{"formula": "La2MnSb4 (lanthanum manganese antimonide)", "sg": "P-4m2", "case": "transition: Curie", "xc": "r2SCAN disordered spins", "mean-field TC from the disordered local moment (DLM) state [K]": 109}